r2SCAN+rVV10 gives monoclinic CsCrGeTe3 (P21/m, no. 11) an E_VBM − E_VBM(opposite spin) of 0.10 eV and an energy of the other spin channel's band edge above the conduction band minimum of 0.32 eV. r2SCAN+U gives trigonal CsCaNpCl6 (P-31c, no. 163) an E_VBM − E_VBM(opposite spin) of 2.32 eV and an energy of the other spin channel's band edge above the conduction band minimum of 0.84 eV. r2SCAN+U+rVV10 gives tetragonal KAgCoBr4 (I-4, no. 82) an E_VBM − E_VBM(opposite spin) of 0.03 eV and an energy of the other spin channel's band edge above the conduction band minimum of 0.80 eV. r2SCAN+U gives geigerite Mn5(HAsO4)2(AsO4)2·10H2O an E_VBM − E_VBM(opposite spin) of 0.04 eV and an energy of the other spin channel's band edge above the conduction band minimum of 0.02 eV. r2SCAN+rVV10 predicts that monoclinic KGdSiTe4 (P21, no. 4) has an E_VBM − E_VBM(opposite spin) of 0.02 eV and an energy of the other spin channel's band edge above the conduction band minimum of 0.18 eV. DFT (r2SCAN) gives monoclinic Ca2AmSbO6 (Pc, no. 7) an E_VBM − E_VBM(opposite spin) of 1.79 eV and an energy of the other spin channel's band edge above the conduction band minimum of 2.12 eV. r2SCAN+U predicts that monoclinic CaLaTi2O6 (Pc, no. 7) has an E_VBM − E_VBM(opposite spin) of 3.16 eV and an energy of the other spin channel's band edge above the conduction band minimum of 0.30 eV. DFT (r2SCAN) predicts that hexagonal Nd4FeOS6 (P63mc, no. 186) has an E_VBM − E_VBM(opposite spin) of 0.54 eV and an energy of the other spin channel's band edge above the conduction band minimum of 1.63 eV. r2SCAN+U gives tetragonal SrPaMo2O8 (I-4, no. 82) an E_VBM − E_VBM(opposite spin) of 2.26 eV and an energy of the other spin channel's band edge above the conduction band minimum of 0.33 eV. r2SCAN+U+rVV10 gives Cs2Fe2Br7 (Cm) an E_VBM − E_VBM(opposite spin) of 0.37 eV and an energy of the other spin channel's band edge above the conduction band minimum of 2.66 eV. r2SCAN+rVV10 predicts that monoclinic Cs3La2PuSe6 (C2/m, no. 12) has an E_VBM − E_VBM(opposite spin) of 1.07 eV and an energy of the other spin channel's band edge above the conduction band minimum of 0.50 eV. r2SCAN+U predicts that phosphophyllite (Zn2Fe(PO4)2·4H2O) has an E_VBM − E_VBM(opposite spin) of 1.30 eV and an energy of the other spin channel's band edge above the conduction band minimum of 0.07 eV.